Calculated properties

## NbVIr6 in P-6m2
r²SCAN results
orbital-resolved DOS at E_F for Nb 4d (eV⁻¹ per Nb atom): 0.13
orbital-resolved DOS at E_F for V 3d (eV⁻¹ per V atom): 0.33
orbital-resolved DOS at E_F for Ir 5d (eV⁻¹ per Ir atom): 0.35

## CuPd8Si2 in Immm, #71
r²SCAN results
orbital-resolved DOS at E_F for Pd 4d (eV⁻¹ per Pd atom): 0.27
orbital-resolved DOS at E_F for Cu 3d (eV⁻¹ per Cu atom): 0.27
orbital-resolved DOS at E_F for Si 3p (eV⁻¹ per Si atom): 0.34

## CaMgSc2 in P4mm, #99
r²SCAN results
orbital-resolved DOS at E_F for Ca 3d (eV⁻¹ per Ca atom): 0.66
orbital-resolved DOS at E_F for Sc 3d (eV⁻¹ per Sc atom): 0.84

## LaFe12 in I4/mmm
r²SCAN results
orbital-resolved DOS at E_F for La 5d (eV⁻¹ per La atom): 0.30
orbital-resolved DOS at E_F for La 4f (eV⁻¹ per La atom): 0.12
orbital-resolved DOS at E_F for Fe 3d (eV⁻¹ per Fe atom): 0.53

## Ir5Sc2Si3 in Cmc21, #36
r²SCAN results
orbital-resolved DOS at E_F for Sc 3d (eV⁻¹ per Sc atom): 0.29
orbital-resolved DOS at E_F for Ir 5d (eV⁻¹ per Ir atom): 0.18
orbital-resolved DOS at E_F for Si 3p (eV⁻¹ per Si atom): 0.10

## D03 Co3Fe
r²SCAN results
orbital-resolved DOS at E_F for Fe 3d (eV⁻¹ per Fe atom): 0.59
orbital-resolved DOS at E_F for Co 3d (eV⁻¹ per Co atom): 0.85

## GaHf2Te4 in C2/m, #12
r2SCAN+rVV10 results
orbital-resolved DOS at E_F for Ga 4s (eV⁻¹ per Ga atom): 0.023
orbital-resolved DOS at E_F for Ga 4p (eV⁻¹ per Ga atom): 0.19
orbital-resolved DOS at E_F for Hf 5d (eV⁻¹ per Hf atom): 0.86
orbital-resolved DOS at E_F for Te 5s (eV⁻¹ per Te atom): 0.006
orbital-resolved DOS at E_F for Te 5p (eV⁻¹ per Te atom): 0.089

## Fe4Ni15Zn in P4/mmm
r²SCAN results
orbital-resolved DOS at E_F for Fe 3d (eV⁻¹ per Fe atom): 0.23
orbital-resolved DOS at E_F for Ni 3d (eV⁻¹ per Ni atom): 0.49
orbital-resolved DOS at E_F for Zn 3d (eV⁻¹ per Zn atom): 0.011

## PtRu5Sc6 in Immm, #71
r²SCAN results
orbital-resolved DOS at E_F for Sc 3d (eV⁻¹ per Sc atom): 0.43
orbital-resolved DOS at E_F for Ru 4d (eV⁻¹ per Ru atom): 0.37
orbital-resolved DOS at E_F for Pt 5d (eV⁻¹ per Pt atom): 0.11

## Al3MnRu4 in P4/mmm, #123
r²SCAN results
orbital-resolved DOS at E_F for Mn 3d (eV⁻¹ per Mn atom): 0.23
orbital-resolved DOS at E_F for Ru 4d (eV⁻¹ per Ru atom): 0.86
orbital-resolved DOS at E_F for Al 3p (eV⁻¹ per Al atom): 0.12

## Ca5FeMn7O24Sr3 in Cm, #8
r2SCAN+U results
orbital-resolved DOS at E_F for Sr 4d (eV⁻¹ per Sr atom): 0.002
orbital-resolved DOS at E_F for Ca 3d (eV⁻¹ per Ca atom): 0.002
orbital-resolved DOS at E_F for Mn 3d (eV⁻¹ per Mn atom): 0.021
orbital-resolved DOS at E_F for Fe 3d (eV⁻¹ per Fe atom): 0.20
orbital-resolved DOS at E_F for O 2p (eV⁻¹ per O atom): 0.046

## HfSc2Zn2 in Cmcm, #63
r²SCAN results
orbital-resolved DOS at E_F for Sc 3d (eV⁻¹ per Sc atom): 1.19
orbital-resolved DOS at E_F for Hf 5d (eV⁻¹ per Hf atom): 1.25
orbital-resolved DOS at E_F for Zn 3d (eV⁻¹ per Zn atom): 0.026